Compound & Symmetry & Functional & Remark & Result \\
\hline
InAlP$_2$ (001) covered by Hf & - & r2SCAN with HSE06 band edges & this method failed a lab check: a barrier's change between two contacts on one III–V crystal; this method failed a lab check: a barrier's change between two nitrides or other such compounds on Si or Ge & Schottky barrier to the conduction band 1.03 eV; Schottky barrier to the valence band 1.20 eV \\
AlTiZn & P-6m2, no. 187 & r²SCAN & - & interband ε$_2$ at 0.5 eV 34; interband ε$_2$ at 0.75 eV 34; interband ε$_2$ at 1 eV 31; interband ε$_2$ at 1.25 eV 25; interband ε$_2$ at 1.5 eV 21; interband ε$_2$ at 2 eV 15 \\
fcc Au (111) deposited on orthorhombic SrCO$_3$ (100), coincidence cell 2 & - & r2SCAN+rVV10 & this method failed a lab check: work of separation & ideal work of separation 0.542 J m-2 \\
O$_5$Sn$_2$Zn & Cmcm, no. 63 & r2SCAN+SOC & - & magnitude of the valence-band spin splitting 0.00 meV; valence-band linear Rashba/Dresselhaus spin-splitting coefficient 0.00 eV Å; SOC-induced conduction-band spin splitting 0.00 meV; CB spin-splitting coefficient α 0.00 eV Å \\